{"formula": "FeAlCrO4", "sg": "C2/c", "xc": "r2SCAN+U", "elastic constant (C11) [GPa]": 253, "elastic constant (C12) [GPa]": 172, "elastic constant (C13) [GPa]": 164, "elastic constant (C22) [GPa]": 258, "elastic constant (C23) [GPa]": 158, "elastic constant (C33) [GPa]": 287}
{"formula": "Mg2SnGeP4", "sg": "I-4", "xc": "r2SCAN", "elastic constant (C11) [GPa]": 99.1, "elastic constant (C12) [GPa]": 49.7, "elastic constant (C13) [GPa]": 54.8, "elastic constant (C33) [GPa]": 87.1, "elastic constant (C44) [GPa]": 45.4, "elastic constant (C66) [GPa]": 39.5}